Simulation summary

We ran r2SCAN on orthorhombic CoIrSc (Imma, no. 74) and found that its average QTAIM atomic volume of Sc is 10.5 Å^3, its average QTAIM atomic volume of Co is 13.1 Å^3 and its average QTAIM atomic volume of Ir is 22.0 Å^3.
When ZrCoRu2B (P4/mmm) is calculated with r2SCAN, the main component Vzz of the EFG tensor at B is 0.08 ×10²¹ V/m², the quadrupole asymmetry parameter for boron is 0.00, the absolute value of the nuclear quadrupole coupling constant of boron is 0.082 MHz and the highest B NQR frequency is 0.041 MHz.
We ran r²SCAN with HSE06 band edges on V_N in orthorhombic CFLaN2 (Cmcm, no. 63) and found that its number of unpaired electrons per defect of charge +1 is 0.00, its number of unpaired electrons per defect of charge 0 is 1 and its number of unpaired electrons per defect of charge -2 is 1.
We ran r²SCAN shifted to the HSE06 gap on Ba2(NO3)(OH)3 (P-62m) and found that its ordinary refractive index at 589 nm is 1.71 and its index of refraction along c at a wavelength of 589 nm is 1.61.
We ran r2SCAN on trigonal Ba3Nb2O9Sc (P-3m1, no. 164) and found that its per-atom electron population of the occupied Ba(5p) states is 5.9, its centre of gravity of the occupied Ba 5p states with respect to the Fermi energy is -13.75 eV, its per-atom electron population of the occupied Sc(3d) states is 1.3, its centre of gravity of the occupied Sc 3d states with respect to the Fermi energy is -5.44 eV, its per-atom electron population of the occupied Nb(4d) states is 2.7 and its centre of gravity of the occupied Nb 4d states with respect to the Fermi energy is -6.12 eV.
We ran r2SCAN on rhombohedral InRhSc4Zn2 (R-3m, no. 166) and found that its plasma frequency ωp is 3.49 eV, its r.m.s. Fermi speed is 3.89 ×10⁵ m/s, its figure of merit ρ0λ is 17.2 ×10⁻¹⁶ Ω m², its minimum unscreened plasma frequency is 3.23 eV, its maximum plasma frequency is 3.61 eV and its ρλ along the most favorable axis is 16.2 ×10⁻¹⁶ Ω m².
When KFeBr3 (Pnma) is calculated with r²SCAN+U+rVV10, the shear modulus μ is 13.7 GPa, the tensile modulus is 34.8 GPa, the transverse contraction ratio is 0.27, the density is 4.08 g/cm3, the bulk modulus −V(∂P/∂V) is 25.0 GPa and the universal anisotropy factor AU is 0.49.
We ran r²SCAN+DMFT at 600 K with a fixed double counting on Fe3CoGa (R-3m) (double counting: fixed, bands: r2scan, kelvin: 600) and found that its spectral weight on magnetic ions normalised to the total at the poorer edge of the DMFT energy gap, assigned 0 if there is no gap or a broad band sets it is 0.00 % and its DMFT lasting moment m averaged over the Fe sites is 1.80 Bohr magnetons.
When tetragonal Ag3HfZr (P4/nmm, no. 129) is calculated with r2SCAN, the fractional change in magnetic moment per fractional change in volume is 0.94 and the bulk modulus −V(∂P/∂V) is 123 GPa.
When orthorhombic CdSTe2Zn2 (C222, no. 21) (+2% biaxial strain in the (001) plane) is calculated with HSE06, the a is 4.338 Å, the unit-cell parameter b is 7.370 Å, the c-axis length is 9.545 Å, the density is 5.773 g/cm3, the average nearest-neighbor distance is 2.627 Å and the d_min(Zn–first shell) is 2.514 Å.
We ran HSE06+D3 on Nb2Te9 (C2/c) and found that its density is 6.191 g/cm3, its average nearest-neighbor distance is 2.744 Å, its a is 11.58 Å, its unit-cell parameter b is 13.86 Å, its c-axis length is 8.958 Å and its cell angle beta (conventional cell) is 95.40 deg.
We ran HSE06 with spin–orbit coupling on hexagonal As4Ba3P2Sr3 (P-62m, no. 189) and found that its S_undoped(600 K) is -398 μV K⁻¹ and its S_undoped(900 K) is -342 μV K⁻¹.
When monoclinic Ag4In7La3 (C2/m, no. 12) is calculated with r2SCAN, the PDOS(EF) of lanthanum 5d orbitals per eV per atom of La is 0.82, the PDOS(EF) of lanthanum 4f orbitals per eV per atom of La is 0.084, the PDOS(EF) of silver 4d orbitals per eV per atom of Ag is 0.060, the PDOS(EF) of indium 5s orbitals per eV per atom of In is 0.045 and the PDOS(EF) of indium 5p orbitals per eV per atom of In is 0.35.
When tetragonal HgNa8Te4 (P4/mmm, no. 123) is calculated with G₀W₀@r²SCAN (with r²SCAN's spin-orbit coupling added), the calculated lowest direct G₀W₀ quasiparticle gap including SOC is 2.09 eV and the lowest direct bandgap relative to the fundamental bandgap (one-shot GW with spin-orbit interaction) is 0.00 eV.
We ran r2SCAN on cubic Al2CNb3 (P4_132, no. 213) and found that its real part of the dielectric function at 633 nm is 0.96 and its imaginary part of the dielectric function at 633 nm is 27.
When monoclinic HfO6Ti2 (Cm, no. 8) is calculated with LDA, the mh* (harmonic average over directions) is 1.567 m_0.
When YZr4O9 (P1) is calculated with r²SCAN and PBEsol+U (remark: signs depend on the cell's orientation), the piezo constant e31 is -0.98 C/m2, the piezo constant e32 is -0.48 C/m2, the piezo constant e33 is -0.22 C/m2, the piezo constant e34 is -0.31 C/m2, the piezo constant e35 is 0.04 C/m2 and the piezo constant e36 is -0.30 C/m2.
We ran r2SCAN on monoclinic Ag2C3CuN3S3 (Cm, no. 8) (+3.6% biaxial strain in the (001) plane, other dimensions held) (remark: without LO-TO splitting) and found that its highest-frequency Γ mode without LO–TO splitting is 2192 1/cm.
We ran r2SCAN on orthorhombic Fe14MnV (Cmmm, no. 65) and found that its Fermi-level density of states is 0.64 per eV per atom.
We ran r2SCAN on hexagonal AsNi2PSr2 (P-6m2, no. 187) and found that its volume is 20.7 Å^3/atom.
When CaHf4Rh5 (P4/mmm) is calculated with r2SCAN, the elastic stiffness C11 is 175 GPa, the elastic stiffness C12 is 111 GPa, the elastic stiffness C13 is 90.4 GPa, the elastic stiffness C33 is 213 GPa, the elastic stiffness C44 is 43.7 GPa and the elastic stiffness C66 is 60.0 GPa.
When RhPt3 (Pm-3m) (+2.4% biaxial strain in the (001) plane, other dimensions held) is calculated with PET-OMat-S (machine-learned potential), the lowest zone-center optical phonon frequency (negative if imaginary) is 101.1 1/cm.
We ran r²SCAN with spin–orbit coupling on p-type carriers in hexagonal AsHgK (P6_3/mmc, no. 194) (remark: The undoped crystal's own electrons and holes change the coefficient by 10 μV/K or more up to 10²⁰ per cm³ at 300 K, up to 10²⁰ at 600 K and up to 10²⁰ at 900 K, and the second set's often at heavier doping and lower temperature too. Those values, of which some even have their sign reversed, hang on the gap, and on giving electrons and holes the same relaxation time. r2SCAN usually makes a gap too narrow) and found that its (PF/τ)_max (300 K) is 9.7 ×10¹⁰ W/(m K² s), its (PF/τ)_max (600 K) is 20 ×10¹⁰ W/(m K² s) and its (PF/τ)_max (900 K) is 29 ×10¹⁰ W/(m K² s).
We ran r2SCAN on rhombohedral AmLi8O6 (R-3, no. 148) and found that its main component Vzz of the EFG tensor at O is -0.78 ×10²¹ V/m², its quadrupole asymmetry parameter for oxygen is 0.71, its absolute value of the nuclear quadrupole coupling constant of oxygen is 0.486 MHz and its highest O NQR frequency is 0.135 MHz.
When tetragonal CoI4Li2 (I-42m, no. 121) is calculated with r²SCAN+U+rVV10, the quadrupole asymmetry parameter for iodine is 0.48, the absolute value of the nuclear quadrupole coupling constant of iodine is 413 MHz and the highest I NQR frequency is 119 MHz.
We ran r²SCAN+rVV10 on orthorhombic thallium cadmium triiodide (TlCdI3) (Pnma, no. 62) and found that its calculated min. direct gap (incl. SOC) is 2.29 eV.
We ran r²SCAN+rVV10 on monoclinic Ac2PaRb3S6 (C2/m, no. 12) and found that its calculated energy gap is 0.00 eV.
We ran r2SCAN on tetragonal PPt5Zn (P4/mmm, no. 123) and found that its shear modulus μ is 79.8 GPa, its tensile modulus is 215 GPa, its transverse contraction ratio is 0.35, its density is 17 g/cm3, its bulk modulus −V(∂P/∂V) is 233 GPa and its universal anisotropy factor AU is 0.61.
When monoclinic LaS6Y5 (C2/m, no. 12) is calculated with r2SCAN, the mean atoms-in-molecules (AIM) charge on La is 1.47 e, the mean atoms-in-molecules (AIM) charge on Y is 1.74 e and the mean atoms-in-molecules (AIM) charge on S is -1.70 e.
We ran r²SCAN+U on LiCr2VO6 (R3) and found that its electron DOS mass mde is 14 m_0, its NC (300 K) is 1.3e+21 cm⁻³, its ΔE to next CB (same spin) is 0.00 eV, its opposite-spin CB edge relative to the overall CB minimum is 0.28 eV, its hole effective mass is 3.7 m_0 and its valence-band density-of-states effective mass is 3.6 m_0.
We ran r2SCAN on monoclinic Cr2S4Ti (Cm, no. 8) and found that its elastic stiffness C44 is 60.1 GPa, its elastic stiffness C55 is 53.5 GPa, its elastic stiffness C66 is 29.9 GPa, its elastic stiffness C15 is -9.2 GPa, its elastic stiffness C25 is 7.1 GPa and its elastic stiffness C35 is 3.4 GPa.
When SrY2Rh9 (R-3m) is calculated with r2SCAN, the Fermi-level density of states is 0.97 per eV per atom.